* C$_{10}$H$_{13}$NO in P2$_{1}$, monoclinic: r2SCAN+rVV10 CBM effective mass 6.20 m0
* SnWO$_{4}$ in P2$_{1}$/c, monoclinic: r2SCAN CBM effective mass 3.10 m0
* Na4Y3MoO8 in R-3m: r2SCAN+U CBM effective mass 1.30 m0
* zinc-blende MgTe, at 1.5 gigapascals: r2SCAN CBM effective mass 0.37 m0
* NaLiZnS2 in P3m1, constrained to the NaLiZnSe2 lattice: r2SCAN CBM effective mass 0.23 m0
* NaCaIrH$_{6}$ in P4/nmm, tetragonal: PBEsol CBM effective mass 0.52 m0
* V$_{2}$O$_{5}$ in Fdd2, orthorhombic: r2SCAN CBM effective mass 2.60 m0
* CuHg$_{2}$AlS$_{4}$ in I$\bar{4}$, tetragonal: TASK CBM effective mass 0.19 m0
* Na$_{2}$CdSiS$_{3}$Te in Cm, monoclinic: LDA CBM effective mass 0.21 m0
* Rb$_{2}$LaAcSe$_{4}$ in P2/m, monoclinic: r2SCAN+rVV10 CBM effective mass 0.65 m0
* TlBi3O4Cl2 in Amm2: r2SCAN+rVV10 CBM effective mass 0.37 m0
* MgTeO3 in Pnma: r2SCAN CBM effective mass 1.20 m0